Calculated properties

DFT (PBEsol) predicts that Ca3ZrTiRuO9 (Amm2) (remark: doubtful) has a volume of the conventional unit cell of 364.1 Å³ and a number of atoms in the cell of 30.